chalcopyrite CuGaTe2 (I-42d), temperature: 300, mass of: Te, mass: 79.0 by Boltzmann equation in r²SCAN, with Te's mass set to 79 -> average lattice thermal conductivity at 300 K (BTE, r2SCAN) with the atomic mass of one element changed 10.21 W m⁻¹ K⁻¹, largest eigenvalue of κ_lat (r2SCAN, phonon BTE, T = 300 K, one element's mass altered) 10.37 W m⁻¹ K⁻¹, r2SCAN BTE phonon thermal conductivity κ_ph in the direction of poorest heat conduction at 300 K, with one element assigned a different mass 10.12 W m⁻¹ K⁻¹, r2SCAN-BTE phonon thermal conductivity anisotropy factor (highest/lowest direction) at 300 K after changing the atomic mass of one element 1.02, mean phonon thermal conductivity of the isotopically pure crystal at 300 K from the Boltzmann transport equation in r2SCAN, with the mass of one element altered 10.31 W m⁻¹ K⁻¹, r²SCAN BTE mode-averaged phonon linewidth normalized by frequency at 300 K with mass substitution on one element 1.44 %
3R-AlCuO2, temperature: 300, mass of: Cu, mass: 6.9 by Boltzmann equation in r²SCAN, with Cu's mass set to 6.9 -> average lattice thermal conductivity at 300 K (BTE, r2SCAN) with the atomic mass of one element changed 62.45 W m⁻¹ K⁻¹, largest eigenvalue of κ_lat (r2SCAN, phonon BTE, T = 300 K, one element's mass altered) 70.52 W m⁻¹ K⁻¹, r2SCAN BTE phonon thermal conductivity κ_ph in the direction of poorest heat conduction at 300 K, with one element assigned a different mass 58.41 W m⁻¹ K⁻¹, r2SCAN-BTE phonon thermal conductivity anisotropy factor (highest/lowest direction) at 300 K after changing the atomic mass of one element 1.21, mean phonon thermal conductivity of the isotopically pure crystal at 300 K from the Boltzmann transport equation in r2SCAN, with the mass of one element altered 62.87 W m⁻¹ K⁻¹, r²SCAN BTE mode-averaged phonon linewidth normalized by frequency at 300 K with mass substitution on one element 0.69 %